Calculated properties

1. cubic Rh3 V1 (#221), +0.8% biaxial strain in the (111) plane: DFT-LDA density of states within about 0.2 eV of the Fermi level 0.586 states/eV per atom, mean Fermi velocity 4.934 10⁵ m/s, energy relative to the unstrained cell 3.421 meV/atom, mean in-plane stress, positive in tension 5.255 GPa
2. orthorhombic Au6 In1 Sb1 (#25): r2SCAN meta-GGA (remark: doubtful: the k-mesh, or the interpolation on it, may be too coarse) density of states within about 0.2 eV of the Fermi level 0.291 states/eV per atom
3. tetragonal C1 Hf1 N2 Zr2(1 1 0) surface (#139), 9.1 Å film: MS-B86bl density of states within about 0.2 eV of the Fermi level 0.204 states/eV per atom
4. Ag3Pt5 (Amm2): DFT (PBEsol) (remark: doubtful) density of states within about 0.2 eV of the Fermi level 0.791 states/eV per atom
5. monoclinic Ge1 Si5 Ti3 (#5), -2.25% uniaxial strain along [100]: HSE06 hybrid DFT density of states within about 0.2 eV of the Fermi level 0.320 states/eV per atom, energy relative to the unstrained cell 7.722 meV/atom, uniaxial stress, positive in tension -7.832 GPa
6. rhombohedral Mg3 Rh4 Ti1(11-20) surface (#166), 6.5 Å film: HSE06 hybrid DFT density of states within about 0.2 eV of the Fermi level 0.323 states/eV per atom
7. tetragonal Ge1 La1 Ni1 (#109), on the lattice of LaIrGe: HSE06 hybrid DFT density of states within about 0.2 eV of the Fermi level 0.625 states/eV per atom
8. monoclinic Ba3 P4 Pd2 (#12): DFT (PBEsol) (remark: doubtful) density of states within about 0.2 eV of the Fermi level 0.267 states/eV per atom
9. tetragonal Ag1 Pt5 (#123): DFT (PBEsol) density of states within about 0.2 eV of the Fermi level 1.422 states/eV per atom
10. tetragonal B2 N1 Pt2 Sr1 (#139), at 5 GPa: r2SCAN meta-GGA density of states within about 0.2 eV of the Fermi level 0.234 states/eV per atom
11. VPd2Cu, (110) film, about 8 Å thick, with Li for the outermost Cu: HSE06 hybrid DFT density of states within about 0.2 eV of the Fermi level 0.677 states/eV per atom
12. NbWS2Te2 (P3m1): r2SCAN meta-GGA density of states within about 0.2 eV of the Fermi level 0.598 states/eV per atom
13. CrAl2 (P6/mmm): DFT (PBEsol) density of states within about 0.2 eV of the Fermi level 0.719 states/eV per atom
14. tetragonal Au1 La1 Pt1 Zn2 (#129): DFT (PBEsol) density of states within about 0.2 eV of the Fermi level 0.557 states/eV per atom
15. Sn3InO (Pm-3m), +2% biaxial strain in the (001) plane, other dimensions held: HSE06 hybrid DFT density of states within about 0.2 eV of the Fermi level 0.361 states/eV per atom, energy relative to the unstrained cell 7.540 meV/atom, mean in-plane stress, positive in tension 2.571 GPa
16. YNi4ZnSn2 (R-3m), (11-20) surface, 10.5 Å film: DFT (PBEsol) density of states within about 0.2 eV of the Fermi level 0.638 states/eV per atom
17. In3Se4 (R-3m), at 4 GPa: BEEF-vdW density of states within about 0.2 eV of the Fermi level 0.174 states/eV per atom
18. VAu (P4/mmm), -3% uniaxial strain along [001]: DFT (PBEsol) density of states within about 0.2 eV of the Fermi level 1.336 states/eV per atom, mean Fermi velocity 3.299 10⁵ m/s, energy relative to the unstrained cell 5.070 meV/atom, uniaxial stress, positive in tension -2.890 GPa
19. tetragonal Al2 Pb1 Pt1 Sr1 (#107): r2SCAN meta-GGA density of states within about 0.2 eV of the Fermi level 0.312 states/eV per atom
20. α-Bi, -0.75% uniaxial strain along [11-20]: HSE06 hybrid DFT (remark: doubtful: the k-mesh, or the interpolation on it, may be too coarse) density of states within about 0.2 eV of the Fermi level 0.047 states/eV per atom
21. monoclinic Cs1 S2 V1(1 0 0) surface (#15), 10.2 Å film: MS1 density of states within about 0.2 eV of the Fermi level 0.267 states/eV per atom, largest spin moment on one atom 1.109 μB
22. rhombohedral Mo3 Ru2 (#166): r2SCAN meta-GGA density of states within about 0.2 eV of the Fermi level 0.778 states/eV per atom
23. tetragonal Cd1 Ga1 Ni4 Ti2 (#123), on the lattice of Ti2Ni4InGa: HSE06 hybrid DFT (remark: doubtful: it relaxed to a cell whose proportions differ from the given one's by over 8%) density of states within about 0.2 eV of the Fermi level 0.571 states/eV per atom
24. TiSe2 (R-3m), sheet, 2 layers: DFT-LDA density of states within about 0.2 eV of the Fermi level 0.303 states/eV per atom